Computed values

cubic Pd$_{16}$Se$_{7}$ (space group I-43m) by r²SCAN → unit cell volume 793.0 Å³, number of formula units Z 2, volume per atom 17.24 Å³
tetragonal ZnBr$_{2}$O$_{4}$ (space group I-42d) by r²SCAN → unit cell volume 476.0 Å³, number of formula units Z 4
chalcopyrite copper gallium sulfide by r²SCAN → unit cell volume 297.4 Å³, number of formula units Z 4
auricupride (AuCu$_{3}$) by EAM (force field) → unit cell volume 52.74 Å³, number of formula units Z 1, volume per atom 13.18 Å³